Calculated properties

crystal & symmetry & method & result \\
\hline
RuSb$_{4}$ & P2$_{1}$/c, no. 14 & PBE & unit-cell volume (10 atoms) 258.1 Å³ \\
NaMnFeO$_{5}$ & Cmc2$_{1}$, no. 36 & r²SCAN & cell volume (32 atoms) 335.7 Å³ \\
Cs$_{4}$BiBr$_{3}$ & C2/m, no. 12 & HSE06+D3 & cell volume V (Z = 4) 1278 Å³ \\
gamma titanium monoaluminide & - & PBEsol & unit-cell volume (Z = 1) 31.55 Å³ \\